With r²SCAN+rVV10, we obtain for ZnPbSb₂ [I4̄2d, #122] a volume of the unit cell of 518.7 Å³ and a number of formula units Z of 4.
With r²SCAN, we obtain for NbRuIrCu [Pmmm, #47] a volume of the unit cell of 56.81 Å³ and a number of formula units Z of 1.
Calculations on Ir₄Sb₄TeSe₃ [R3, #146] with HSE yield a volume of the unit cell (hexagonal axes) of 732.6 Å³ and a number of formula units Z of 3.
Calculations on Zr₄Ta₄HgAu₃ [I4mm, #107] with r²SCAN+D3(BJ)-ATM yield a volume of the unit cell of 462.4 Å³ and a number of atoms in the cell of 24.